{"formula": "Sr4AsP11", "sg": "P1", "xc": "r²SCAN", "cell volume V [Å³]": 383.1, "number of formula units Z": 1}
{"formula": "TiNiAl", "sg": "P-62m", "xc": "r²SCAN", "cell volume V [Å³]": 124.8, "number of atoms in the cell": 9, "volume per atom [Å³]": 13.87}
{"formula": "ordered W0.5Mo0.5S1.5Se0.5", "sg": "Cm", "xc": "LDA", "volume of the conventional unit cell (12 atoms) [Å³]": 212.6, "volume per atom [Å³]": 17.72}
{"formula": "Pd3B", "sg": "Pnma", "xc": "PET-MAD-S 1.6 (machine-learned potential)", "cell volume [Å³]": 204.5, "number of atoms in the cell": 16, "volume per atom [Å³]": 12.78}
{"formula": "MoIr2Co", "sg": "Ama2", "xc": "r²SCAN", "cell volume V [Å³]": 215.6, "number of formula units Z": 4}
{"formula": "Ca2PdAuP2", "sg": "Amm2", "xc": "r²SCAN+SOC", "cell volume (Z = 2) [Å³]": 243.9}
{"formula": "CeRh3", "sg": "Pm-3m", "xc": "BEEF-vdW", "unit-cell volume (Z = 1) [Å³]": 68.44}
{"formula": "CaLaZn2Ga2", "sg": "P-3m1", "xc": "r²SCAN", "volume of the unit cell (Z = 1) [Å³]": 133.6, "volume per atom [Å³]": 22.27}
{"formula": "CaCu5-type NdIr5", "xc": "r²SCAN", "unit cell volume (Z = 1) [Å³]": 105.3}
{"formula": "K2BiCuCl6", "sg": "R3", "xc": "r²SCAN+rVV10", "conventional cell volume (hexagonal axes, 30 atoms) [Å³]": 851.1, "volume per atom [Å³]": 28.37}
{"formula": "Li2ScIO6", "sg": "R3", "xc": "r²SCAN", "unit cell volume (hexagonal axes, Z = 3) [Å³]": 312.3}
{"formula": "C4H6Cl2N2OV", "sg": "P-1", "xc": "r²SCAN+rVV10", "volume of the conventional unit cell (Z = 2) [Å³]": 404.2, "volume per atom [Å³]": 12.63}
{"formula": "LiMgPt3Si", "sg": "R3m", "xc": "r²SCAN", "unit cell volume (hexagonal axes, 18 atoms) [Å³]": 282.1}
{"formula": "ordered In0.4Ga0.2Al0.4P", "sg": "I-4m2", "xc": "MACE-MPA-0 (machine-learned potential)", "cell volume V (20 atoms) [Å³]": 460.2}
{"formula": "Cs5OsO6", "sg": "C2/m", "xc": "r²SCAN", "volume of the conventional unit cell (24 atoms) [Å³]": 526.8, "volume per atom [Å³]": 21.95}
{"formula": "Nb5In3", "sg": "Cmmm", "xc": "r²SCAN", "cell volume V (16 atoms) [Å³]": 305.7}
{"formula": "BaLa2MgO5", "sg": "I4/mcm", "xc": "r²SCAN", "conventional cell volume (Z = 4) [Å³]": 555.8}
{"formula": "SrTh2(CN2)2N2", "sg": "R-3m", "xc": "r²SCAN", "cell volume (hexagonal axes, 33 atoms) [Å³]": 550.4}
{"formula": "WCo3Al2", "sg": "P4/mmm", "xc": "r²SCAN", "unit cell volume (Z = 1) [Å³]": 72.24}
{"formula": "L21 NbRu2Al", "xc": "HISS", "volume of the conventional unit cell [Å³]": 227.8, "number of formula units Z": 4, "volume per atom [Å³]": 14.24}
{"formula": "SrMgCuAs2", "sg": "P3m1", "xc": "GGA-PBEsol", "unit cell volume (5 atoms) [Å³]": 111.6}
{"formula": "3R-CaGe2", "sg": "R-3m", "xc": "r²SCAN", "unit cell volume (hexagonal axes, Z = 3) [Å³]": 215.0}
{"formula": "Y2CoCuAl4", "sg": "Amm2", "xc": "r²SCAN", "unit cell volume [Å³]": 286.7, "number of atoms in the cell": 16}
{"formula": "ordered PbHf0.5Ti0.5O3", "sg": "P4/mmm", "xc": "GGA-PBE", "unit cell volume [Å³]": 134.5, "number of atoms in the cell": 10, "volume per atom [Å³]": 13.45}
{"formula": "CsKSiF6", "sg": "P312", "xc": "r²SCAN", "volume of the conventional unit cell [Å³]": 180.5, "number of atoms in the cell": 9, "volume per atom [Å³]": 20.06}
{"formula": "SiGe", "sg": "P-6m2", "xc": "SCAN", "volume of the unit cell [Å³]": 85.15, "number of atoms in the cell": 4}
{"formula": "SrTiF4", "sg": "I41/amd", "xc": "r²SCAN+U", "unit cell volume (24 atoms) [Å³]": 329.0}
{"formula": "LuYAl2O6", "sg": "P4/mmm", "xc": "AM05", "conventional cell volume [Å³]": 98.66, "number of atoms in the cell": 10}
{"formula": "PbSiO4", "sg": "I41/amd", "xc": "r²SCAN+rVV10", "unit cell volume (24 atoms) [Å³]": 276.2}
{"formula": "Zr2SnPbH6", "sg": "Amm2", "xc": "GGA-PBE", "unit cell volume (20 atoms) [Å³]": 249.2, "volume per atom [Å³]": 12.46}
{"formula": "GeSb2SeTe3", "sg": "Imm2", "xc": "GGA-PBEsol", "volume of the unit cell [Å³]": 420.9, "number of atoms in the cell": 14, "volume per atom [Å³]": 30.06}
{"formula": "Al2Si2O7", "sg": "C2/c", "xc": "r²SCAN", "volume of the unit cell [Å³]": 462.0, "number of formula units Z": 4}